Computed values

crystal & symmetry & system & method & remark & result \\
\hline
In2Ga4AsP3Bi2 & C2, #5 & - & HSE06 hybrid DFT & - & electronic DOS in a window of about ±0.4 eV centered on the Fermi energy 0.046 states/eV per atom \\
V7Zn & R-3m, #166 & magnesium dopant on a zinc site, 1/4 substitution & r2SCAN meta-GGA & - & electronic DOS in a window of about ±0.4 eV centered on the Fermi energy 1.167 states/eV per atom \\
TiNb3S8 & P-3m1, #164 & biaxial ε_∥ = -3%, (0001) plane & TPSS & - & electronic DOS in a window of about ±0.4 eV centered on the Fermi energy 0.437 states/eV per atom \\
Co2RuNiCu3 & Fmm2, #42 & I4mm-type order, 0% pairs of dissimilar atoms & r2SCAN meta-GGA & - & electronic DOS in a window of about ±0.4 eV centered on the Fermi energy 0.754 states/eV per atom; spin polarization ratio near the Fermi energy -23.87 %; highest spin magnetic moment among all atomic sites 1.907 Bohr magnetons \\
Nb4Al2BC & P312, #149 & at the lattice parameters of Nb4Ga2BC & GGA-PBEsol & - & electronic DOS in a window of about ±0.4 eV centered on the Fermi energy 0.364 states/eV per atom \\
Ru8PbB9 & Cc & middle pair & HSE12+SOC & - & electronic DOS in a window of about ±0.4 eV centered on the Fermi energy 0.169 states/eV per atom \\
TaPd9In2 & I4/mmm, #139 & - & HSE06 hybrid DFT & - & electronic DOS in a window of about ±0.4 eV centered on the Fermi energy 0.197 states/eV per atom \\
La3Rh9B2Ge & P-3m1, #164 & - & r²SCAN+rVV10+SOC & - & electronic DOS in a window of about ±0.4 eV centered on the Fermi energy 0.554 states/eV per atom \\
Cu3ZnTe4 & P-43m, #215 & neutral copper on the tellurium site, 32-atom simulation cell & r2SCAN meta-GGA & - & electronic DOS in a window of about ±0.4 eV centered on the Fermi energy 0.617 states/eV per atom \\
Ti3C2As & P6_3/mmc, #194 & silicon dopant on a carbon site, 1/16 substitution & r2SCAN meta-GGA & - & electronic DOS in a window of about ±0.4 eV centered on the Fermi energy 0.412 states/eV per atom \\
MgPd4Zn2Ga & P4/mmm & - & vdW-DF-cx & - & electronic DOS in a window of about ±0.4 eV centered on the Fermi energy 0.311 states/eV per atom \\
MnFeSi2 & P4/mmm, #123 & neutral iron on the manganese site, 32-atom simulation cell & r²SCAN+rVV10 & doubtful: a missing or small moment may come from starting with too little spin, or none & electronic DOS in a window of about ±0.4 eV centered on the Fermi energy 0.664 states/eV per atom \\